At the r²SCAN+U level, a chemically disordered alloy of NiMn0.25Ti0.75O3 (R-3, no. 148) shows a mean first-shell distance R for Ti–O pairs of 1.98 Å and a mean first-shell distance R for Mn–O pairs of 1.92 Å.
According to r²SCAN+rVV10, a random alloy of Nb0.25Ta0.75S2 (P63/mmc) has a mean first-shell distance R for Nb–S pairs of 2.48 Å and a mean first-shell distance R for Ta–S pairs of 2.47 Å.
At the r²SCAN+rVV10 level, a random alloy of Hg0.114Cd0.886Te (F-43m) shows a mean first-shell distance R for Hg–Te pairs of 2.83 Å and a mean first-shell distance R for Cd–Te pairs of 2.82 Å.
At the DFT-r2SCAN level, a chemically disordered alloy of Cu2Ti0.5La0.5In (Fm-3m, no. 225) shows a mean first-shell distance R for Cu–Ti pairs of 2.69 Å and a mean first-shell distance R for Cu–La pairs of 3.02 Å.
At the r²SCAN+U level, a chemically disordered alloy of Mg0.625Ni0.375TiO3 (R-3, no. 148) shows a mean first-shell distance R for Ni–O pairs of 2.09 Å and a mean first-shell distance R for Mg–O pairs of 2.10 Å.
At the r²SCAN+rVV10 level, a chemically disordered alloy of Cr0.048Sn0.952Se2 (P-3m1, no. 164) shows a mean first-shell distance R for Sn–Se pairs of 2.71 Å and a mean first-shell distance R for Cr–Se pairs of 2.57 Å.
At the r²SCAN+rVV10 level, a random alloy of Mo0.361W0.639Se2 (P63/mmc) shows a mean first-shell distance R for Mo–Se pairs of 2.53 Å and a mean first-shell distance R for W–Se pairs of 2.53 Å.
According to DFT-r2SCAN, a chemically disordered alloy of Ba2VAsO7 (P-1, no. 2) has a mean first-shell distance R for V–O pairs of 1.72 Å and a mean first-shell distance R for As–O pairs of 1.70 Å.
At the DFT-r2SCAN level, a chemically disordered alloy of Ba2LaRu0.5Bi0.5O6 (P-1, no. 2) shows a mean first-shell distance R for Ru–O pairs of 1.97 Å and a mean first-shell distance R for Bi–O pairs of 2.10 Å.
According to r²SCAN+rVV10, a random alloy of Pb0.867Sn0.133Se (Fm-3m) has a mean first-shell distance R for Pb–Se pairs of 3.07 Å and a mean first-shell distance R for Sn–Se pairs of 3.02 Å.
At the DFT-r2SCAN level, a chemically disordered alloy of ZnGe0.875Sn0.125P2 (I-42d, no. 122) shows a mean first-shell distance R for Sn–P pairs of 2.49 Å and a mean first-shell distance R for Ge–P pairs of 2.34 Å.
According to DFT-r2SCAN, a chemically disordered alloy of Sc0.25In0.75N (P63mc, no. 186) has a mean first-shell distance R for In–N pairs of 2.16 Å and a mean first-shell distance R for Sc–N pairs of 2.11 Å.
According to DFT-r2SCAN, a chemically disordered alloy of SrY1.5Gd0.5O4 (Pnma, no. 62) has a mean first-shell distance R for Gd–O pairs of 2.32 Å and a mean first-shell distance R for Y–O pairs of 2.29 Å.
According to r²SCAN+rVV10, a chemically disordered alloy of CuGa0.5Al0.5Te2 (I-42d, no. 122) has a mean first-shell distance R for Al–Te pairs of 2.63 Å and a mean first-shell distance R for Ga–Te pairs of 2.64 Å.
According to DFT-r2SCAN, a chemically disordered alloy of Fe1.5Ni1.5Ge (Pm-3m, no. 221) has an average first-neighbour Ni–Ni interatomic distance of 2.56 Å, a mean first-shell distance R for Ni–Fe pairs of 2.56 Å, a mean first-shell distance R for Ni–Ge pairs of 2.52 Å, an average first-neighbour Fe–Fe interatomic distance of 2.54 Å and a mean first-shell distance R for Fe–Ge pairs of 2.58 Å.
At the r²SCAN+rVV10 level, a random alloy of Mg0.5Mn0.5Se (P63mc) shows a mean first-shell distance R for Mg–Se pairs of 2.56 Å and a mean first-shell distance R for Mn–Se pairs of 2.53 Å.